Hf2NbSnS8 (P2/m)
functional: r2SCAN+D3(BJ)
min. Nb–1NN distance: 2.477 Å
maximum first-shell bond length around niobium: 2.495 Å